Computed values

yttrium scandium carbide Y2Sc6C (space group Fm-3m), fixed Y2Sc6O cell | PBEsol | electron-phonon coupling parameter: 0.611 | conduction-electron mean free path at 300 K: 1.707 nm
intermetallic Au3Cu (space group Pmm2) | r2SCAN | electron-phonon coupling parameter: 0.308 | conduction-electron mean free path at 300 K: 18.41 nm
Pd (space group Fm-3m), +3.6% uniaxial strain along [110], other dimensions held | PBEsol | electron-phonon coupling parameter: 0.363 | conduction-electron mean free path at 300 K: 6.922 nm
ZrTaMo2 (space group Fm-3m), on the lattice of ZrTaNb2 | r2SCAN | electron-phonon coupling parameter: 1.015 | conduction-electron mean free path at 300 K: 3.151 nm